When Mg5TiAu6 in Immm, orthorhombic is calculated with r²SCAN, the states at Fermi level with spin-orbit coupling is 0.41 per eV per atom. When MgI2(0001)/tetragonal ZrO2(101) is calculated with r2SCAN+rVV10, the work of separation is 0.252 J/m², the shortest distance across is 3.36 Å and the interface dipole is -0.253 eV. We ran r²SCAN on Sr8Mn2FeN8 in C2/m, monoclinic (remark: metallic, and in good metals electrons carry most of the heat) and found that its bulk over shear modulus is 1.84, its longitudinal sound speed is 5.01 km/s, its transverse sound speed is 2.81 km/s, its mean sound speed is 3.13 km/s, its Debye temperature is 349 K and its minimum lattice thermal conductivity is 0.83 W/(m K). When CoSiF6·6H2O in P-1 is calculated with r2SCAN+U+rVV10, the field gradient Vzz (Co) is 10.8 ×10²¹ V/m², the field gradient's asymmetry (Co) is 0.11, the quadrupole coupling size (Co) is 110 MHz, the highest NQR line (Co) is 23.4 MHz, the field gradient Vzz (Si) is 0.097 ×10²¹ V/m² and the field gradient's asymmetry (Si) is 0.81. When a (210)-oriented BaAu surface in Pnma, orthorhombic is calculated with r²SCAN, the work function is 2.4 eV. When InAs/In0.375Al0.625As0.125Sb0.875 on GaSb(001) is calculated with HSE06 with spin–orbit coupling, the electron barrier from the first layer into the second is 1.358 eV, the hole barrier from the first layer into the second is -0.391 eV, the calculated first layer's gap is 0.263 eV and the calculated second layer's gap is 1.230 eV. We ran r²SCAN on Mg2B25 in P-4n2, tetragonal and found that its rms displacement along one axis at 0 K (Mg) is 0.054 Å and its rms displacement along one axis at 0 K (B) is 0.051 Å. When Zr6Zn5Sn in Immm, orthorhombic is calculated with r²SCAN, the states at Fermi level with spin-orbit coupling is 0.71 per eV per atom. We ran r2SCAN+rVV10 on La2Zr2O7(110)/TbNiSb(110) and found that its work of separation is 0.937 J/m², its shortest distance across is 1.99 Å and its interface dipole is -1.04 eV. We ran r²SCAN on NiZnAs in F-43m, cubic and found that its lattice constant a is 5.616 Å. We ran r²SCAN on the Fe–Li complex (Fe_Ga–Li_Ga) in β-gallium sesquioxide and found that its binding energy (positive if they attract) (Fe_Ga(+1) + Li_Ga(+1) → Fe_Ga–Li_Ga(+2)) is 0.62 eV, its binding energy (positive if they attract) (Fe_Ga(0) + Li_Ga(+1) → Fe_Ga–Li_Ga(+1)) is 1.27 eV, its binding energy (positive if they attract) (Fe_Ga(0) + Li_Ga(0) → Fe_Ga–Li_Ga(0)) is 1.23 eV, its binding energy (positive if they attract) (Fe_Ga(0) + Li_Ga(-1) → Fe_Ga–Li_Ga(-1)) is 0.85 eV and its binding energy (positive if they attract) (Fe_Ga(0) + Li_Ga(-2) → Fe_Ga–Li_Ga(-2)) is 0.11 eV. We ran r²SCAN on LaZr2Pt2 in I4/mmm, tetragonal and found that its elastic constant (C11) is 188 GPa, its elastic constant (C12) is 84.8 GPa, its elastic constant (C13) is 92.4 GPa, its elastic constant (C33) is 146 GPa, its elastic constant (C44) is 30.6 GPa and its elastic constant (C66) is 51.4 GPa. We ran r²SCAN on Hf2TiN3 in I4/mmm, tetragonal and found that its magnetic moment is 0.0 μB/atom. We ran r2SCAN+rVV10 on Sb2O2(CO3) in Cm, monoclinic and found that its exfoliation energy without relaxing the layer is 99.2 meV/Å², its layer spacing in the crystal is 3.25 Å and its shortest contact between layers is 2.75 Å. We ran r²SCAN on Ca2Ir2GaAl3 in Cm and found that its elastic constant (C46) is 2.9 GPa. When C6H7N3O2 in P21/c, monoclinic is calculated with r2SCAN+rVV10, the mean Bader basin volume (C) is 9.4 Å³, the mean Bader basin volume (H) is 4.3 Å³, the mean Bader basin volume (O) is 16.0 Å³ and the mean Bader basin volume (N) is 12.7 Å³. When CeInOS2 in P4/nmm is calculated with HSE, the sizes of the largest moments within atomic spheres (Ce) is 0.84 μB. When the (10-14) surface of CaGa2Sb2 in R-3m is calculated with r²SCAN, the surface energy is 0.4 J/m2. When ZnGa2GeN4 in I-42m, tetragonal (+4.5% biaxial strain in the (001) plane) is calculated with r²SCAN, the strain normal to the (001) plane is -5.307 %. When Li2TaO3 in C2/m, monoclinic is calculated with r²SCAN, the energy above hull is 103 meV/atom, the cohesive energy is 5.84 eV/atom, the density is 7.04 g/cm³ and the formation energy with spin-orbit coupling is -2.563 eV/atom. When Mg3VO4 in Cmm2, orthorhombic is calculated with HSE, the calculated band gap is 3.0 eV. We ran r²SCAN on Sc5HfNi6 in Immm and found that its elastic constant (C11) is 191 GPa, its elastic constant (C12) is 88.4 GPa, its elastic constant (C13) is 89.3 GPa, its elastic constant (C22) is 187 GPa, its elastic constant (C23) is 89.8 GPa and its elastic constant (C33) is 183 GPa. When LaTaTcO6 in P1, triclinic is calculated with r²SCAN, the volume is 13 Å³/atom. When BaCoPaO5 in C2/c is calculated with r2SCAN+U shifted to the HSE06 gap, the refractive index at 589 nm (at 27° from c) is 2.01, the refractive index at 589 nm (along b) is 2.11 and the refractive index at 589 nm (at 49° from a) is 2.12.